We ran DFT (r2SCAN) on Ac2PdSiO6 in P21/c, monoclinic and found that its cell volume V (Z = 4) is 610.0 Å³.

We ran SevenNet-l3i5 (machine-learned potential) on TaRu4NiAl2 in R-3m, rhombohedral and found that its cell volume V (hexagonal axes) is 336.1 Å³ and its number of atoms in the cell is 24.

When La2InTe in Cmcm, orthorhombic is calculated with DFT-PBEsol, the cell volume V (Z = 4) is 516.5 Å³.

When Cd2AgZn in Pm is calculated with DFT (r2SCAN), the cell volume V (4 atoms) is 73.60 Å³ and the volume per atom is 18.40 Å³.

We ran DFT-PBEsol on Sc4CPb2 in I4/mmm, tetragonal and found that its cell volume V (Z = 2) is 294.3 Å³.

We ran r2SCAN+D3(BJ) on InGaSSe2 in Cc, monoclinic and found that its cell volume V is 515.7 Å³ and its number of formula units Z is 4.

When YZrCu4Si4 in P4/mmm, tetragonal is calculated with DFT (r2SCAN), the cell volume V (Z = 1) is 148.9 Å³.

When LaIr3GeSi in P-6m2, hexagonal is calculated with DFT-PBE, the cell volume V is 105.5 Å³, the number of formula units Z is 1 and the volume per atom is 17.58 Å³.